Computed values

* trigonal GeLa3Zn2 (P-3m1): r2SCAN quadrupole coupling size (Ge) 4.55 MHz, highest NQR line (Ge) 0.759 MHz
* rhombohedral F6GePd (R-3), (10-11)-oriented surface: r2SCAN surface energy 0.69 J/m²